crystal	symmetry	functional	remark	result
tetragonal MgGa2GeN4	#121	DFT (PBEsol)	-	volume of the unit cell (Z = 2) 184.9 Å³
tetragonal Ag2SnBr4Cl2	#139	AM05	-	volume of the unit cell 491.2 Å³; number of atoms in the cell 18
9R lithium	-	DFT (PBEsol)	-	volume of the conventional unit cell (hexagonal axes, 9 atoms) 180.5 Å³
orthorhombic Y2Sc2InN5	#71	HSE06 hybrid DFT	-	unit-cell volume 257.9 Å³; number of formula units Z 2; volume per atom 12.89 Å³
tetragonal La2EuSi2	#127	r2SCAN meta-GGA	-	unit-cell volume 282.0 Å³; number of atoms in the cell 10; volume per atom 28.20 Å³
monoclinic B2NAs	#6	PET-MAD-S 1.6 (machine-learned potential)	doubtful: it relaxed to a cell whose proportions differ from the given one's by over 8%	conventional cell volume (Z = 3) 121.7 Å³; volume per atom 10.14 Å³
triclinic Cu8In4Al4Te15S	#1	r2SCAN meta-GGA	-	volume of the conventional unit cell 902.1 Å³; number of formula units Z 1; volume per atom 28.19 Å³
Na4GaBr5	C2/m	DFT-LDA	-	conventional cell volume (Z = 2) 505.0 Å³
tetragonal AgY2ScC	#123	r2SCAN meta-GGA	-	unit cell volume (Z = 1) 108.4 Å³
triclinic CuAgHgSiSeTe3	#1	HSE06 hybrid DFT	-	unit-cell volume (8 atoms) 227.2 Å³; volume per atom 28.40 Å³
triclinic NSe2	#1	r2SCAN+rVV10	-	volume of the unit cell 167.9 Å³; number of formula units Z 2
tetragonal Cs2CrF5	#123	PET-OMat-S (machine-learned potential)	-	volume of the unit cell 182.7 Å³; number of formula units Z 1
tetragonal LiSrN	#131	r2SCAN+rVV10	-	cell volume (6 atoms) 107.3 Å³
RbBaSb	P63/mmc	r2SCAN meta-GGA	-	cell volume V 243.8 Å³; number of formula units Z 2
cubic double perovskite strontium chromium rhenium oxide	-	DFT (PBEsol)	doubtful	conventional cell volume 465.7 Å³; number of atoms in the cell 40; volume per atom 11.64 Å³
rhombohedral Ga3V2As3	#155	PET-OMat-S (machine-learned potential)	-	cell volume V (hexagonal axes, Z = 3) 406.4 Å³; volume per atom 16.93 Å³
orthorhombic ZrAgGa	#38	HSE06 hybrid DFT	-	unit cell volume 110.1 Å³; number of formula units Z 2
cubic ZnCd3S4	#215	PET-OMAD-S (machine-learned potential)	-	conventional cell volume 186.0 Å³; number of formula units Z 1
cubic potassium auride (KAu)	#225	vdW-DF-cx	-	unit cell volume 291.8 Å³; number of formula units Z 4
rhombohedral zirconium monobromide (ZrBr)	#166	rev-vdW-DF2	-	cell volume V (hexagonal axes, Z = 6) 302.3 Å³; volume per atom 25.19 Å³
tetragonal Ca2RhPd3As4	#115	r2SCAN meta-GGA	-	unit cell volume 188.1 Å³; number of atoms in the cell 10
CsYTe2	P63/mmc	r2SCAN+rVV10	-	unit cell volume 310.2 Å³; number of formula units Z 2; volume per atom 38.78 Å³
orthorhombic TiNbO4	#30	DFT (PBEsol)	-	unit cell volume 130.9 Å³; number of atoms in the cell 12
monoclinic niobium pentoxide (Nb2O5)	#10	r2SCAN meta-GGA	-	cell volume V 96.67 Å³; number of formula units Z 1
Mg3Mn2In	Fd-3m	DFT (PBE)	-	conventional cell volume 1932 Å³; number of formula units Z 16
hexagonal La2Rh3Ge	#194	DFT (PBEsol)	-	unit cell volume 221.1 Å³; number of atoms in the cell 12
rhombohedral Zr3InC2Sb	#160	r2SCAN meta-GGA	-	cell volume V (hexagonal axes, Z = 3) 374.0 Å³; volume per atom 17.81 Å³
monoclinic magnesium thiogallate (MgGa2S4)	#15	r2SCAN meta-GGA	-	unit-cell volume (Z = 12) 1769 Å³; volume per atom 21.06 Å³
monoclinic Mg2GeSiN4	#7	MACE-MPA-0 (machine-learned potential)	-	volume of the conventional unit cell 184.2 Å³; number of atoms in the cell 16
monoclinic HfSn3S5Se3	#6	PET-MAD-S 1.6+D3(BJ) (machine-learned potential)	-	cell volume (12 atoms) 288.8 Å³
rhombohedral magnesium niobate (MgNb2O6)	#146	r2SCAN+rVV10	-	volume of the conventional unit cell (hexagonal axes) 326.7 Å³; number of atoms in the cell 27
monoclinic PtCuO2	#10	PBE0	-	unit-cell volume (Z = 2) 96.27 Å³